Computed values

Within MACE-MPA-0 (machine-learned potential), orthorhombic Ba$_{2}$IrO$_{8}$RhSr$_{2}$ in Amm2, orthorhombic is found to have a unit cell volume (Z = 2) of 424.3 Å³ and a volume per atom of 15.15 Å³.

Within r²SCAN, hexagonal NiPb$_{3}$Y$_{5}$ in P6$_{3}$/mcm, hexagonal is found to have a unit cell volume of 486.4 Å³, a number of atoms in the cell of 18 and a volume per atom of 27.02 Å³.

Within PBE, hexagonal AsCo$_{3}$Mn$_{3}$Sb$_{2}$ in P$\bar{6}$2m, hexagonal is found to have a unit cell volume of 130.9 Å³ and a number of formula units Z of 1.

Ta2Cr2O11 in R-3m was studied in r2SCAN+D3(BJ), where its unit cell volume (hexagonal axes, Z = 3) equals 638.4 Å³ and its volume per atom equals 14.19 Å³.

monoclinic C$_{40}$Si$_{39}$Ti in Pm, monoclinic was studied in HSE06, where its unit cell volume equals 827.2 Å³ and its number of formula units Z equals 1.

Within PBEsol, cubic O$_{6}$PbSrZr$_{2}$ in Fm$\bar{3}$m, cubic is found to have a unit cell volume (Z = 4) of 565.9 Å³.

Be12Ti in I4/mmm was studied in PBE, where its unit cell volume (Z = 2) equals 225.1 Å³.

Within r2SCAN+U, rhombohedral Fe$_{3}$O$_{6}$W in R$\bar{3}$, rhombohedral is found to have a unit cell volume (hexagonal axes) of 686.4 Å³ and a number of formula units Z of 6.

trigonal CdSSeZn in P3m1, trigonal was studied in PBE, where its unit cell volume equals 99.35 Å³, its number of atoms in the cell equals 4 and its volume per atom equals 24.84 Å³.

Within PBEsol, tetragonal Ba$_{3}$CaOP$_{2}$ in P4/mmm, tetragonal is found to have a unit cell volume of 227.7 Å³ and a number of formula units Z of 1.

Within SG4, tetragonal CSi$_{3}$Sn$_{6}$ in I$\bar{4}$m2, tetragonal is found to have a unit cell volume (Z = 2) of 510.3 Å³ and a volume per atom of 25.52 Å³.

Within rigid-ion Morse (force field), monoclinic GeO$_{8}$Sn$_{3}$ in P2/m, monoclinic is found to have a unit cell volume (12 atoms) of 135.6 Å³.